When Ir3Al4 (R-3m) is calculated with DFT (r2SCAN) (remark: metallic, and in good metals electrons carry most of the heat), the bulk over shear modulus is 2.28, the longitudinal sound speed is 5.38 km/s, the transverse sound speed is 2.83 km/s, the mean sound speed is 3.17 km/s, the Debye temperature is 384 K and the minimum lattice thermal conductivity is 1.0 W/(m K).

We ran r2SCAN+U on Ga₂CuO₄ (No. 141) and found that its energy above hull is 51 meV/atom and its density is 6.20 g/cm³. When Ga2CuO4 (spinel, Fd-3m) is measured, the density is 6.17 g/cm³ (X-ray density).